Computed values

compound, symmetry, functional, cell volume (14 atoms) [Å³]
Mg2SO4, P2/c, r2SCAN+D3(BJ), 208.9